- monoclinic Ba$_{2}$SiSe$_{4}$ (space group P2$_{1}$/m, monoclinic), N$_\text{Se}$, site 4f at 0.01 0.51 0.28: r2SCAN+rVV10 with HSE06 band edges (remark: further charges may be stable) emission FWHM at 300 K for electron capture in charge state 0 0.51 eV